| crystal | space group | method | temperature coefficient of the conduction band edge at 300 K (fixed lattice) [meV/K] | zero-point shift ΔE_CBM excluding lattice expansion [meV] | fixed-lattice ΔE_CBM(300 K) [meV] |
|---|---|---|---|---|---|
| MgCdSi2As4 | I-4 | DFT (r2SCAN) | -0.21 | -35 | -79 |